r2SCAN meta-GGA run on F3 O3 Sc1 W1 [R3, rhombohedral] finished: total spin moment per formula unit = 0.00 μB
r2SCAN+rVV10 run on Ag1 O10 Rh3 V2 [R-3m, rhombohedral] finished: total spin moment per formula unit = 0.00 μB
WC run on Cr2 K1 La1 O6 [P4/mmm, tetragonal] (remark: another spin order may be lower) finished: total spin moment per formula unit = 4.00 μB
r2SCAN meta-GGA run on Mg1 O4 Si1 Sr1 [P2_12_12_1, orthorhombic] finished: total spin moment per formula unit = 0.00 μB
r2SCAN+rVV10 run on Cu2 Mn1 Te5 W1 [P-42_1m, tetragonal] finished: total spin moment per formula unit = 0.00 μB
BLYP run on NiPtBr6 [R-3] (remark: not the ground state) finished: total spin moment per formula unit = 1.88 μB
r2SCAN+U run on Cu2 Ir1 Na3 O6 [C2/m, monoclinic] finished: total spin moment per formula unit = 0.00 μB
BEEF-vdW run on TiMnS4 [P2/m] (remark: other calculations of this phase find no net moment) finished: total spin moment per formula unit = 2.97 μB
r2SCAN meta-GGA run on Ca2 Cr1 O6 Sb1 [P2_1/m, monoclinic] finished: total spin moment per formula unit = 0.00 μB
r2SCAN meta-GGA run on Ba2 F2 Fe2 O1 S2 [I4/mmm, tetragonal] finished: total spin moment per formula unit = 0.00 μB
r2SCAN+rVV10 run on Bi1 Ga5 P4 [P3m1, trigonal] finished: total spin moment per formula unit = 0.00 μB
r2SCAN meta-GGA run on β-MnB finished: total spin moment per formula unit = 2.1 μB
r2SCAN+rVV10 run on Ca2YAsSe2 [Immm] finished: total spin moment per formula unit = 0.00 μB
r2SCAN meta-GGA run on Fe2 Ge2 U1 [I4/mmm, tetragonal] finished: total spin moment per formula unit = 2.48 μB
r2SCAN meta-GGA run on Co3 Pb1 [Cmcm, orthorhombic] (remark: doubtful: it relaxed to a cell whose proportions differ from the given one's by over 8%; another spin order may be lower) finished: total spin moment per formula unit = 5.24 μB
r2SCAN meta-GGA run on Ba1 Fe1 K1 Mn1 S4 [C2, monoclinic] finished: total spin moment per formula unit = 0.00 μB
r2SCANh run on C1 Mg1 N2 [R-3m, rhombohedral] finished: total spin moment per formula unit = 0.00 μB
r2SCAN meta-GGA run on Al1 Ga1 P2 [P-4m2, tetragonal] finished: total spin moment per formula unit = 0.00 μB
HSE06 hybrid DFT run on elpasolite Cs2NaInF6 finished: total spin moment per formula unit = 0.00 μB
PBE+U run on F4 Mn1 Sn1 [C2/c, monoclinic] finished: total spin moment per formula unit = 0.00 μB
r2SCAN meta-GGA run on C4 Ta3 Ti1 [Cmmm, orthorhombic] finished: total spin moment per formula unit = 0.00 μB
revTPSS run on O1 V1 [F-43m, cubic] (remark: not the ground state) finished: total spin moment per formula unit = 2.18 μB
r2SCAN meta-GGA run on Ca1 Ga1 Li1 N2 [P2_1/c, monoclinic] finished: total spin moment per formula unit = 0.00 μB
r2SCAN+D4 run on Au1 I4 Li1 [P2_1/m, monoclinic] finished: total spin moment per formula unit = 0.00 μB